First-principles data

With DFT (PBEsol), we obtain for LiGe2P3 (space group Cm, #8) (remark: doubtful: it relaxed to a cell whose proportions differ from the given one's by over 8%) a mean atomic volume of 19.9 Å3/atom.

With r2SCAN+rVV10 shifted to the HSE06 gap, we obtain for Tl3La2PmS6 (space group C2/m, #12) a refractive index na at 589 nm of 2.70, a refractive index nb at 589 nm of 2.70 and a refractive index n for 589 nm light polarised normal to (001) of 2.72.

With r2SCAN meta-GGA, we obtain for Cr3IrN (space group Pm-3m, #221) a position of the reflectivity dip of 630 nm and a reflectance at the dip of 53 %.

Calculations on Zn2GeSiAs4 (space group I-42m, #121) (at 600 K) with r2SCAN meta-GGA yield an upper cut-off frequency enclosing 50% of the integrated spectral thermal conductivity κ(ω) for 100 nm grains of 67 cm^-1 and an upper cut-off frequency enclosing 90% of the integrated spectral thermal conductivity κ(ω) for 100 nm grains of 149 cm^-1.